Pt2Zr2Sc [P4/mbm, No. 127] was studied in DFT-r2SCAN, where its volume of the conventional unit cell equals 198.6 Å³ and its number of atoms in the cell equals 10.
Within PET-OMAD-S+D3(BJ) (machine-learned potential), Al8GaInP8Sb2 [C2, No. 5] is found to have a volume of the conventional unit cell (40 atoms) of 869.8 Å³.
GaYI4 [C2/m, No. 12] was studied in BEEF-vdW, where its volume of the conventional unit cell (12 atoms) equals 543.1 Å³.
AuCuGe [Pmm2, No. 25] was studied in DFT-r2SCAN, where its volume of the conventional unit cell (18 atoms) equals 313.6 Å³.
NbHfYO6 [P-1, No. 2] was studied in DFT-PBE, where its volume of the conventional unit cell equals 218.9 Å³ and its number of formula units Z equals 2.
TiAg2Rb2Se4 [C222, No. 21] was studied in DFT-PBEsol, where its volume of the conventional unit cell (Z = 2) equals 500.2 Å³.
ReAuN2 [P63/mmc, No. 194] was studied in DFT-r2SCAN, where its volume of the conventional unit cell equals 93.84 Å³ and its number of atoms in the cell equals 8.
Within MACE-MPA-0 (machine-learned potential), PtSeTe [P3m1, No. 156] (remark: doubtful: it relaxed to a cell whose proportions differ from the given one's by over 8%) is found to have a volume of the conventional unit cell (3 atoms) of 71.67 Å³ and a volume per atom of 23.89 Å³.